[r2SCAN+U+rVV10] rhombohedral NaV3Cl8 in R-3m: atomic volume = 22.3 Å^3/atom
[r²SCAN] Ta48MnSi15 in P1: atomic volume = 16.9 Å^3/atom
[PET-OMAD-S (machine-learned potential)] cubic perovskite BaMoO3: atomic volume = 13.0 Å^3/atom
[Stillinger-Weber (force field)] orthorhombic Hg3TeSe2 in Cmc21: atomic volume = 29.9 Å^3/atom